Calculated properties

1. W2Mo4CoRu3 (Amm2): r2SCAN mean distance from Ru to its 14 nearest neighbours 2.862 Å